DFT results

[r²SCAN+U] monoclinic SrCe3Ti4O12 (space group Pm): convex hull distance ΔE_hull = 7 meV per atom, volumetric mass density = 6.02 g/cm³
[r²SCAN+U] monoclinic Zn2TaMoO6 (space group P2_1/m): convex hull distance ΔE_hull = 84 meV per atom, volumetric mass density = 7.65 g/cm³, ΔEf with SOC = -2.233 eV/atom
[r2SCAN] cubic Na6O(AsO4)Br (space group F-43m): convex hull distance ΔE_hull = 7 meV per atom, cohesive energy of the solid = 3.65 eV/atom, volumetric mass density = 2.85 g/cm³
[r²SCAN+U] trigonal KMnNpO6 (space group P312): convex hull distance ΔE_hull = 130 meV per atom, volumetric mass density = 5.04 g/cm³
[r²SCAN+rVV10] rhombohedral zinc indium sulfide: convex hull distance ΔE_hull = 79 meV per atom, cohesive energy of the solid = 3.51 eV/atom, volumetric mass density = 4.42 g/cm³ [experiment: density = 4.38 g/cm³ ((III)a layered polytype)]
[r²SCAN+U] tetragonal Ce2Th3O9 (space group I-4m2): convex hull distance ΔE_hull = 45 meV per atom, volumetric mass density = 8.42 g/cm³
[r2SCAN] orthorhombic Zr2O(AsO4)2 (space group Cmce): convex hull distance ΔE_hull = 8 meV per atom, cohesive energy of the solid = 5.74 eV/atom, volumetric mass density = 4.22 g/cm³
[r²SCAN+U+rVV10] triclinic K2CdFeCl6 (space group P-1): convex hull distance ΔE_hull = 33 meV per atom, volumetric mass density = 3.07 g/cm³
[r²SCAN+rVV10] BaPb2O2S (space group P21/m): convex hull distance ΔE_hull = 0.0 meV per atom, cohesive energy of the solid = 4.54 eV/atom, volumetric mass density = 7.14 g/cm³, ΔEf with SOC = -1.610 eV/atom
[r2SCAN] Sr7CaIr2O12 (space group R32): convex hull distance ΔE_hull = 2 meV per atom, cohesive energy of the solid = 5.40 eV/atom, volumetric mass density = 6.38 g/cm³, ΔEf with SOC = -2.549 eV/atom
[r²SCAN+rVV10] orthorhombic C10H8N6Se2Zn (space group Cmce): convex hull distance ΔE_hull = 270 meV per atom, cohesive energy of the solid = 4.83 eV/atom, volumetric mass density = 2.24 g/cm³
[r²SCAN+rVV10] triclinic C14H12AgN3O5 (space group P-1): convex hull distance ΔE_hull = 353 meV per atom, cohesive energy of the solid = 4.96 eV/atom, volumetric mass density = 2.02 g/cm³
[r²SCAN+rVV10] monoclinic KRhBr4 (space group C2/c): convex hull distance ΔE_hull = 59 meV per atom, cohesive energy of the solid = 3.09 eV/atom, volumetric mass density = 4.12 g/cm³
[r²SCAN+U] orthorhombic CuNiF4 (space group Cmmm): convex hull distance ΔE_hull = 28 meV per atom, volumetric mass density = 4.94 g/cm³
[r²SCAN+rVV10] monoclinic Pb(XeF2)3(AsF6)2 (space group C2/m): convex hull distance ΔE_hull = 0.0 meV per atom, cohesive energy of the solid = 2.84 eV/atom, volumetric mass density = 4.65 g/cm³, ΔEf with SOC = -1.786 eV/atom
[r2SCAN] CsSO3Cl (space group P21/c): convex hull distance ΔE_hull = 0.0 meV per atom, cohesive energy of the solid = 3.88 eV/atom, volumetric mass density = 3.26 g/cm³